First-principles data

Compound; Space group; Case; Method; Remark; Conduction-band effective mass [m₀]
rubidium europium fluoride Rb₂EuF₆; P-3m1; -; r²SCAN; -; 11.00
C12H8F2OS; P-1; -; r²SCAN+rVV10; -; 5.70
strontium nitride Sr₃N₂; R-3c; -; r²SCAN; -; 0.26
Sb₃P₅O₁₄; P-1; -; r²SCAN; doubtful; 3.04
C₅H₈NO₈PSr₂; P-1; -; r²SCAN+rVV10; -; 4.10
FrPmSe2; R-3m; -; r²SCAN+rVV10; -; 0.47
Na₂InSbI₃Br₃; P1; -; GGA-PBEsol; doubtful; 0.56
Sc2In3YN6; P3m1; -; r²SCAN; -; 0.57
calcium tin nitride CaSnN₂; I-42d; -; r²SCAN; -; 0.28
half-Heusler TmPtSb; -; -; r²SCAN; -; 0.06
Pb₄Cd₂Se₅S; C2/m; -; r²SCAN; doubtful; 0.17
CuPN2; I-42d; +0.8% biaxial strain in the (100) plane; TASK; -; 0.39
C₈H₄BrNO₃; Pna2₁; -; r²SCAN+rVV10; -; 2.80
GeAs₄STe₆; P-3m1; -; HSE; -; 0.17
rubidium neptunium oxide Rb₂NpO₄; I4/mmm; -; r²SCAN; -; 2.20
C4H10NO5Re; Pca21; at 1 GPa; vdW-DF-cx; doubtful; 8.24